Simulation summary

crystal, space group, functional, result
Na3Ca3InP4, P63mc, r²SCAN, conventional cell volume 538.3 Å³; number of formula units Z 2
BCu10NNi5, P3m1, r²SCAN, conventional cell volume (17 atoms) 181.1 Å³
Al4Mg5N8Zn, P1, r²SCAN, conventional cell volume (18 atoms) 198.3 Å³; volume per atom 11.02 Å³
AgO3Sr2, Immm, HSE, conventional cell volume 187.9 Å³; number of atoms in the cell 12; volume per atom 15.66 Å³
RuAuNi4Si6, Pmm2, optB88-vdW, conventional cell volume (Z = 1) 156.1 Å³
Li2O6TeTi, Fm-3m, mBEEF, conventional cell volume 441.7 Å³; number of atoms in the cell 40
NiRu7, Fm-3m, SCAN+rVV10, conventional cell volume 417.4 Å³; number of formula units Z 4
GeO8V3, C2, PBE+U, conventional cell volume (24 atoms) 231.4 Å³
GeO8SiZr2, I-4, GGA-PBEsol, conventional cell volume (24 atoms) 242.5 Å³; volume per atom 10.11 Å³
NaNbO3, Pm-3m, SevenNet-0 (machine-learned potential), conventional cell volume 64.42 Å³; number of formula units Z 1
TiHfSiN, R3m, PET-MAD-S 1.6 (machine-learned potential), conventional cell volume (hexagonal axes) 165.5 Å³; number of atoms in the cell 12
potassium yttrium tetrafluoride, I41/amd, r2SCAN+rVV10, conventional cell volume (24 atoms) 354.0 Å³